Ga$_{2}$IrNiLa (P4/nmm, #129), (103) face; r²SCAN (remark: on (103), next to Ir and La); adsorption energy ΔE$_{ads}$ of CH$_{4}$ dissociated into neighboring fragments, calculated with r2SCAN: -0.27 eV